Computed values

BaN2NbO8 (No. 164) was studied in PBEsol+DMFT, where its electronic heat capacity coefficient γ equals 19.74 mJ/(mol K²). PtCo3Ni (R3m) (+1.5% uniaxial strain along [010]) was studied in PBEsol+DMFT, where its electronic heat capacity coefficient γ equals 73.75 mJ/(mol K²). LaRh (P21/m) was studied in PBEsol+DMFT, where its electronic heat capacity coefficient γ equals 1.614 mJ/(mol K²). Within r2SCAN meta-GGA, Ga16La4Pt3 (No. 123) is found to have an energy above hull of 67 meV/atom, a cohesive energy of 4.09 eV/atom, a states at Fermi level of 0.27 per eV per atom, an unenhanced Sommerfeld coefficient of 14.7 mJ/(mol K²), a density of 8.28 g/cm³ and a formation energy with spin-orbit coupling of -0.687 eV/atom. MnNbPd6 (No. 123) was studied in r²SCAN, quasi-harmonic to first order, at constant pressure, with the electrons' part, if any, where its heat capacity at constant pressure at 300 K by r2SCAN equals 197.6 J/(mol K). Within r2SCAN meta-GGA, BZr2 (No. 166) is found to have an energy above hull of 32 meV/atom, a cohesive energy of 6.36 eV/atom, a states at Fermi level of 0.53 per eV per atom, an unenhanced Sommerfeld coefficient of 3.78 mJ/(mol K²) and a density of 6.28 g/cm³. Within PBEsol+DMFT, NiTi2 (No. 139) is found to have an electronic heat capacity coefficient γ of 6.372 mJ/(mol K²). Within r2SCAN meta-GGA, Ba2Au2In3 (C2/m) is found to have an energy above hull of 90 meV/atom, a cohesive energy of 3.19 eV/atom, a states at Fermi level of 0.57 per eV per atom, an unenhanced Sommerfeld coefficient of 9.38 mJ/(mol K²), a density of 8.30 g/cm³ and a formation energy with spin-orbit coupling of -0.608 eV/atom. Within DFT (PBEsol), MgAg2Te2 (P-3m1) is found to have an entropy at 298.15 K of 229.20 J/(mol K). Within r²SCAN, harmonic, BeCoLiSi (No. 216) is found to have a ratio of the lowest phonon gap's upper edge to its lower (1 if there is no gap) by r2SCAN of 1.04, a zero-point energy by r2SCAN of 62.4 meV per atom, a vibrational entropy at 298 K by r2SCAN of 76.8 J/(mol K) and a harmonic heat capacity per volume at 298 K by r2SCAN of 3.3 MJ/(m³·K). CaLa2Ga2 (P4/mbm) was studied in r2SCAN meta-GGA, where its energy above hull equals 41 meV/atom, its cohesive energy equals 3.67 eV/atom, its states at Fermi level equals 0.84 per eV per atom, its unenhanced Sommerfeld coefficient equals 9.95 mJ/(mol K²) and its density equals 5.10 g/cm³. Within r2SCAN meta-GGA, Cu2Sn2Y (No. 12) is found to have an energy above hull of 26 meV/atom, a cohesive energy of 4.08 eV/atom, a states at Fermi level of 0.23 per eV per atom, an unenhanced Sommerfeld coefficient of 2.65 mJ/(mol K²), a density of 7.42 g/cm³ and a formation energy with spin-orbit coupling of -0.390 eV/atom. Within r²SCAN, harmonic, MgO5Sn2 (No. 63) is found to have a ratio of the lowest phonon gap's upper edge to its lower (1 if there is no gap) by r2SCAN of 1, a zero-point energy by r2SCAN of 69.9 meV per atom and a vibrational entropy at 298 K by r2SCAN of 144.0 J/(mol K). Within r2SCAN meta-GGA, AmAs2Li3 (No. 164) is found to have an energy above hull of 0.0 meV/atom, a cohesive energy of 3.13 eV/atom, a states at Fermi level of 0.52 per eV per atom, an unenhanced Sommerfeld coefficient of 7.32 mJ/(mol K²), a density of 6.29 g/cm³ and a formation energy with spin-orbit coupling of -1.027 eV/atom. Within r2SCAN meta-GGA, cryolite-type F6GaNa3 is found to have an isochoric heat capacity (50 K) of 42 J/(mol K), an isochoric heat capacity (100 K) of 109 J/(mol K), an isochoric heat capacity (200 K) of 185 J/(mol K), an isochoric heat capacity (298 K) of 215 J/(mol K), an isochoric heat capacity (600 K) of 240 J/(mol K) and an isochoric heat capacity (1000 K) of 246 J/(mol K). Within r2SCAN meta-GGA, La3Co3Sn (P63/m) is found to have an energy above hull of 146 meV/atom, a cohesive energy of 4.38 eV/atom, a states at Fermi level of 0.73 per eV per atom, an unenhanced Sommerfeld coefficient of 11.97 mJ/(mol K²), a density of 6.80 g/cm³ and a formation energy with spin-orbit coupling of -0.206 eV/atom.